DFT (r2SCAN) gives As2 Ga1 Sc6 in #189 an ε$_2$^inter(0.5 eV) of 32, an ε$_2$^inter(0.75 eV) of 25, an ε$_2$^inter(1 eV) of 15, an ε$_2$^inter(1.25 eV) of 15, an ε$_2$^inter(1.5 eV) of 17 and an ε$_2$^inter(2 eV) of 20.
r²SCAN+rVV10 predicts that I4/mcm CoSn2(101) on Fm-3m BaTe(100) (remark: this method failed a lab check: work of separation) has an ideal work of separation (W$_{sep}$) of 0.49 J/m^2.
DFT (r2SCAN) predicts that As2 Au1 O7 Sc1 in #5 (remark: has imaginary modes) has a most negative vibrational frequency of the lattice of -26 cm-1, a highest phonon frequency ω$_{max}$ of 964 cm-1 and a highest zone-center longitudinal optical phonon frequency of 959 cm-1.
DFT (r2SCAN) predicts that Bi1 Ca2 Na3 O6 in #70 has a bulk-to-shear modulus ratio of 1.55, a longitudinal wave velocity of 5.71 km/s, a sound velocity v$_T$ (shear mode) of 3.36 km/s, an average speed of sound of 3.73 km/s, a θ$_{Debye}$ of 468 K and a lower limit of lattice thermal conductivity of 1.2 W/(m K).
r²SCAN+rVV10 gives Co1 I10 Y6 in #2 a N$_V$ (300 K) of 9.6e+19 cm⁻³, an energy offset ΔE to the next same-spin valence band of 0.06 eV and a depth of the opposite-spin valence-band top below the VBM of 0.21 eV.
SevenNet-l3i5+D3(BJ) (machine-learned potential) predicts that Al1 In1 Se3 in #160 has an elastic stiffness c44 of 8.51 GPa, a highest Γ-point phonon frequency of the simulation cell of 418.6 cm-1 and a Poisson's ratio ν$_H$ in the Hill approximation of 0.313.
r²SCAN+D3(BJ) gives Pt1 S4 Ti1 in #10 a hole eff. mass (directional harmonic avg.) of 0.586 m_e.
DFT (LDA) predicts that Cl in #64 (uniaxial strain ∥ [100]: +0.75%) (remark: doubtful) has a hole eff. mass (directional harmonic avg.) of 7.553 m_e.
r²SCAN+rVV10 gives C$_{12}$H$_{14}$CoN$_4$O$_5$Se$_2$ in #2 a computed E$_{gap}$ of 1.34 eV.
r²SCAN+SOC predicts that Ag1 Ga5 In1 in #123 (+2.4% equibiaxial strain in (110), other strain components zero) has an average DOS within approximately ±0.2 eV of the Fermi level of 0.372 states/eV per atom and a mean in-plane stress (negative in compression) of 1.929 GPa.
DFT (r2SCAN) predicts that Mn3 Pt12 Sn1 in #123 has a bare plasma frequency ω$_{pl}$ of 3.68 eV, a root-mean-square Fermi velocity of 3.30 ×10⁵ m/s, a figure of merit ρ$_{0λ}$ of 13.5 ×10⁻¹⁶ Ω m², a smallest principal plasma frequency of 3.03 eV, a largest intraband plasma frequency of 3.97 eV and a resistivity–mean free path product along the best axis of 11.9 ×10⁻¹⁶ Ω m².
DFT (r2SCAN) gives CdZnSe2 in P3m1 a lowest Γ-point phonon frequency excluding acoustic modes (imaginary reported as negative) of 23.33 cm-1, a directionally averaged lattice thermal conductivity κ$_L$ at 300 K of 4.449 W/(m K), a lattice thermal conductivity perpendicular to the c axis at 300 K of 5.000 W/(m K) and an average κ$_L$ at 300 K (isotopically pure) of 4.561 W/(m K).
DFT (LDA) predicts that Br1 H1 In1 in #12 (remark: doubtful: it includes the strain energy of another functional's geometry) has a formation enthalpy of -0.50 eV/atom.
WC gives Fe5Ga in Cmmm (-1.6% biaxial strain in the (001) plane) an average DOS within approximately ±0.2 eV of the Fermi level of 0.840 states/eV per atom, a spin polarization near the Fermi level of -14.21 % and a maximum local spin moment of 2.306 μB.
r²SCAN with spin–orbit coupling gives hole transport in Cu3 La3 Sb4 in #220 (remark: The undoped crystal's own electrons and holes change the coefficient by 10 μV/K or more up to 10¹⁹ per cm³ at 600 K and up to 10²⁰ at 900 K, and the second set's often at heavier doping and lower temperature too. Those values, of which some even have their sign reversed, hang on the gap, and on giving electrons and holes the same relaxation time. r2SCAN usually makes a gap too narrow. HSE06 gives these bands a gap of 0.40 eV) a thermoelectric power at 300 K and a carrier density of 1e+18 cm⁻³ of 540 μV K⁻¹, a thermoelectric power at 300 K and a carrier density of 1e+19 cm⁻³ of 352 μV K⁻¹, a thermoelectric power at 300 K and a carrier density of 1e+20 cm⁻³ of 166 μV K⁻¹ and a thermoelectric power at 300 K and a carrier density of 1e+21 cm⁻³ of 46 μV K⁻¹.
DFT (r2SCAN) gives S2 Se1 Zn3 in #44 a mass per unit volume of 4.56 g cm⁻³, an energy above the convex hull of competing phases of 6 meV atom⁻¹ and an atomisation energy per atom of 3.07 eV/atom.
DFT (r2SCAN) predicts that Cu1 Pd1 Pt2 in #166 has a Pd atomic magnetic moment μ(Pd) of 0.38 μB, a Pt atomic magnetic moment μ(Pt) of 0.14 μB and a Cu atomic magnetic moment μ(Cu) of 0.06 μB.
r²SCAN shifted to the HSE06 gap gives Ba1 O6 Se2 Sr1 in #148 a photon energy hν at the 1 per micron onset of direct absorption of 5.95 eV, a computed excess of the optical onset over the energy gap of 0.29 eV, a photon energy hν at the 10 per micron onset of direct absorption of 5.99 eV, an α$_{direct}$ at λ = 589 nm of 0.00 per μm and an ideal solar cell efficiency η (thickness L = 0.5 μm, direct absorption) of 0.0 %.
r²SCAN+rVV10 gives C11H14ClN3O in P21 a CBM effective mass of 2.00 m_e.
MACE-MPA-0 (machine-learned potential) predicts that Mg2Hg3Se4Te in Imm2 has an atomic volume of 30.8 Å³/atom.
r²SCAN+rVV10 predicts that C$_{22}$H$_{13}$ClN$_2$ in #2 has a CBM effective mass of 4.60 m_e.
r²SCAN with HSE06 band edges predicts that S on Cd's site in CdBeS2 in I-42d (in the growth that favours it most) has a ΔH$_f$ (E$_F$ = E$_{VBM}$ + E$_g$/2) of 1.85 eV.
DFT (r2SCAN) gives double perovskite Sr$_2$ScSbO$_6$ in #14 a computed E$_{gap}$ of 4.54 eV.
r²SCAN with HSE06 band edges gives interstitial aluminum in Al2 S4 Zn1 in #227 a number of unpaired electrons per defect of charge +3 of 0.00, a number of unpaired electrons per defect of charge +2 of 1, a number of unpaired electrons per defect of charge +1 of 0.00, a number of unpaired electrons per defect of charge 0 of 1 and a number of unpaired electrons per defect of charge -1 of 0.00.